## TeAsCl (P3m1, #156), two-dimensional crystal, 2 layers
LDA+SOC results
remark: doubtful
valence band maximum below the vacuum level: 4.1 eV

## (001) HfGeTe3 surface (Pnma, #62)
r2SCAN+D4 results
valence band maximum below the vacuum level: 4.8 eV

## (110) SnB2S4 surface (P21/c, #14), terminated by SnB over SnS, from the bulk band edges
DFT (r2SCAN) results
valence band maximum below the vacuum level: 5.4 eV

## (11-1) Cu2GaAlSe2S2 surface (C2, #5), terminated by Cu over Se, from the bulk band edges
hybrid DFT (HSE06) results
valence band maximum below the vacuum level: 5.9 eV

## LaBiO4 (C2/c), (010) surface, ending in 2 O over La, from the bulk band edges
hybrid DFT (HSE06) results
valence band maximum below the vacuum level: 8.2 eV

## tungsten tin sulfide (W4SnS10) (Cm, #8), two-dimensional crystal, 1 layer
HISS results
valence band maximum below the vacuum level: 5.9 eV

## bismuth scandium sulfide (BiSc3S6) (P21/m, #11), (001) facet, terminated by Sc over S, from the bulk band edges
hybrid DFT (HSE06) results
valence band maximum below the vacuum level: 5.8 eV

## HoNbO4 (holmium orthoniobate) (C2/c, #15), (11-1) facet, terminated by O over Ho, from the bulk band edges
hybrid DFT (HSE06) results
remark: 4f levels left out
valence band maximum below the vacuum level: 6.7 eV

## Cd3BeSe4 (P-43m), (110) surface, ending in Se over 2 Cd, from the bulk band edges
hybrid DFT (HSE06) results
valence band maximum below the vacuum level: 6.3 eV

## (010) ordered In0.4Al0.6As surface (Cm, #8), 6.2 Å film
mBEEF results
valence band maximum below the vacuum level: 5.6 eV

## WSeS (P-3m1), (0001) surface, ending in S over W, from the bulk band edges
r2SCAN+rVV10 results
valence band maximum below the vacuum level: 5.4 eV

## (101) ordered Hg0.75Cd0.25S surface (I-42m, #121), terminated by a half layer of Hg over S, Hg, S and Cd, from the bulk band edges
hybrid DFT (HSE06) results
valence band maximum below the vacuum level: 6.6 eV